| crystal | space group | theory | conventional cell volume (6 atoms) [Å³] |
|---|---|---|---|
| ReTe₂ | P6₃/mmc | rVV10 | 163.7 |